LaCuOSe(102)/SrAs(10-10) junction by r2SCAN+rVV10 with HSE06 band edges => valence band lineup (film measured from the substrate) -0.62 eV, conduction band lineup (film measured from the substrate) 1.44 eV
Al1 Mg2 Sn1 (space group I4/mmm) by r²SCAN => EFG asymmetry parameter η at the Sn site 0.00
F2 Mn1 Ni1 O2 (space group P2/c), (100)-oriented surface, outermost layer half a layer of F, subsurface half a layer of Ni, half a layer of F and O by r2SCAN+U => magnetization integrated within the sphere around each topmost Ni atom 1.69 Bohr magnetons, magnetization integrated within the sphere around each topmost Mn atom 2.46 Bohr magnetons
BaSr2Pt (space group Cmcm) by r2SCAN+rVV10 => Ba 5d contribution to N(E_F) in states per eV per Ba atom 0.66, Sr 4d contribution to N(E_F) in states per eV per Sr atom 0.45, Pt 5d contribution to N(E_F) in states per eV per Pt atom 0.065
lisiguangite (BiCuPtS₃) by r²SCAN => Fröhlich polaron constant α of conduction electrons 0.445, stabilisation energy of the electron polaron 6.3 meV, electron effective mass including polaronic renormalisation 0.40 m0, average LO phonon energy 14 meV
PbIF (space group P4/nmm) by r2SCAN shifted to the HSE06 gap + spin-orbit coupling => calculated blueshift of the absorption onset from the bandgap 0.61 eV, direct absorption onset at α = 10 μm⁻¹ 3.39 eV, optical absorption coefficient for vertical transitions at a wavelength of 589 nm 0.00 per μm, theoretical maximum power conversion efficiency of a 0.5 μm thick solar cell from direct absorption 6.5 %
Mg6 O3 Sn1 (space group P-3m1) by r²SCAN => electrical resistivity at 300 K 15.2 micro-ohm cm
B2 C3 Ni2 Th3 (space group I4/mmm) by r²SCAN => absolute value of the nuclear quadrupole coupling constant of boron 1.37 MHz, highest nuclear quadrupole resonance frequency of boron 0.684 MHz